{"compound": "monoclinic CaFeOS", "space_group": "No. 4", "method": "r2SCAN meta-GGA", "remark": "doubtful", "hole mass (harmonic mean over directions) [m_e]": 5.430}
{"compound": "Ba2PbTiO6", "space_group": "Fm-3m", "method": "WC", "hole mass (harmonic mean over directions) [m_e]": 1.126}
{"compound": "monoclinic BaSr₂Ca₃O₆", "space_group": "No. 5", "method": "r2SCAN+rVV10", "hole mass (harmonic mean over directions) [m_e]": 2.257}
{"compound": "monoclinic TlZrS₂Cl", "space_group": "No. 11", "method": "HISS", "remark": "doubtful", "hole mass (harmonic mean over directions) [m_e]": 0.577}
{"compound": "Al4GaP3Se3", "space_group": "Pmm2", "method": "DFT (PBEsol)", "hole mass (harmonic mean over directions) [m_e]": 0.712, "shear modulus (Hill average) [GPa]": 31.29, "Young's modulus (Hill average) [GPa]": 79.30, "highest zone-centre vibration of the computed cell [cm⁻¹]": 451.5, "energy of mixing from Ga5P3Se3 and Al5P3Se3 in the Pmm2 structure [meV/atom]": -8.608, "Poisson's ratio (Hill average)": 0.267}
{"compound": "hexagonal Hf₂N₂Se", "space_group": "No. 194", "method": "DFT (PBEsol)", "hole mass (harmonic mean over directions) [m_e]": 0.389, "shear modulus (Hill average) [GPa]": 79.20, "Young's modulus (Hill average) [GPa]": 206.2, "energy relative to the P-3m1 structure [meV/atom]": -15.83, "Poisson's ratio (Hill average)": 0.302}
{"compound": "trigonal KCdBiBr₆", "space_group": "No. 149", "method": "DFT-LDA", "remark": "doubtful", "hole mass (harmonic mean over directions) [m_e]": 2.451}
{"compound": "rhombohedral Mg₅SSe₄", "space_group": "No. 160", "method": "r2SCAN+D3(BJ)-ATM+SOC", "hole mass (harmonic mean over directions) [m_e]": 0.686}
{"compound": "trigonal PbHgSe₂", "space_group": "No. 156", "method": "revTPSS", "hole mass (harmonic mean over directions) [m_e]": 0.674}
{"compound": "orthorhombic YF₃", "space_group": "No. 59", "method": "r2SCAN meta-GGA", "remark": "doubtful", "hole mass (harmonic mean over directions) [m_e]": 1.828}
{"compound": "monoclinic MgGeN₂", "space_group": "No. 8", "method": "TASK", "remark": "doubtful", "hole mass (harmonic mean over directions) [m_e]": 1.460}
{"compound": "monoclinic RbLiH₂Br₂Cl₂", "space_group": "No. 5", "system": "-2.4% strain applied along the [010] axis", "method": "DFT (PBEsol)", "hole mass (harmonic mean over directions) [m_e]": 1.517}
{"compound": "monoclinic Pb₂SSe", "space_group": "No. 12", "method": "TASK", "remark": "doubtful", "hole mass (harmonic mean over directions) [m_e]": 0.172}
{"compound": "rhombohedral CdZn₆Se₇", "space_group": "No. 160", "system": "+1.5% isotropic strain within the (0001) plane", "method": "r2SCAN+D3(BJ)", "hole mass (harmonic mean over directions) [m_e]": 0.438, "energy relative to the unstrained cell [meV/atom]": 3.961, "mean in-plane stress, positive in tension [GPa]": 1.798}
{"compound": "monoclinic CaSn₂O₅", "space_group": "No. 15", "method": "AM05", "hole mass (harmonic mean over directions) [m_e]": 2.174}
{"compound": "LuScIn2N4", "space_group": "P2/m", "method": "mBJ", "hole mass (harmonic mean over directions) [m_e]": 0.502}